Simulation summary

With r²SCAN+U, we obtain for monoclinic CaMnSi<sub>2</sub>O<sub>6</sub> (space group C2) a volume of the unit cell of 480.4 Å³, a number of atoms in the cell of 40 and a volume per atom of 12.01 Å³.
With MACE-MPA-0 (machine-learned potential), we obtain for Sr2TiRuO6 (space group P4/mmm) a volume of the unit cell of 124.5 Å³ and a number of formula units Z of 1.
Calculations on tetragonal Sc<sub>6</sub>CuAuAl<sub>4</sub> (space group I4/mmm) with r²SCAN+rVV10 yield a volume of the unit cell (Z = 2) of 451.3 Å³ and a volume per atom of 18.80 Å³.
Calculations on hexagonal HfZrIr<sub>2</sub>Sn<sub>2</sub> (space group P-6) with r2SCAN yield a volume of the unit cell of 343.1 Å³ and a number of formula units Z of 3.
Calculations on zircon-type LuVO<sub>4</sub> with TPSS yield a volume of the unit cell (Z = 4) of 301.9 Å³.
Calculations on CsRb3S2 (space group P-4m2) with r²SCAN+rVV10 yield a volume of the unit cell of 238.0 Å³ and a number of atoms in the cell of 6.
With PET-OMat-S (machine-learned potential), we obtain for La5GdPtMg2 (space group Amm2) a volume of the unit cell of 574.9 Å³ and a number of atoms in the cell of 18.
Calculations on orthorhombic La<sub>2</sub>Zn<sub>4</sub>AlGa<sub>3</sub> (space group C222) with PET-OMat-S (machine-learned potential) yield a volume of the unit cell of 401.3 Å³ and a number of formula units Z of 2.